DFT results

Q: What does PBEsol+DMFT give for VAu [P4/mmm, tetragonal] (under uniaxial strain of +3% in the [001] direction, other dimensions fixed)?
A: The largest persistent d-electron local moment in the paramagnet is 1.229 Bohr magnetons, the instantaneous d-shell moment (maximum over sites) is 2.322 Bohr magnetons and the quasiparticle mass enhancement factor m*/m_b is 2.201.